Calculated properties

Within PBEsol+DMFT, tetragonal Mg2 Ti2 Zr1 (space group #139) is found to have a Sommerfeld coefficient γ of 12.850 mJ/(mol K²). Within PBEsol+DMFT, Hf2Nb2N3 (space group I4/mmm) is found to have a Sommerfeld coefficient γ of 7.819 mJ/(mol K²).